Calculated properties

compound & space group & case & method & lowest antisite pair formation energy [eV] \\
\hline
ZnMoO4 & P2/c & - & r²SCAN & 3.27 \\
hexagonal Li$_2$In & P6/mmm, #191 & elements: metals & r²SCAN & 0.48 \\
Cu3Au-type MnPd$_3$ & - & elements: metals & r²SCAN & 0.32 \\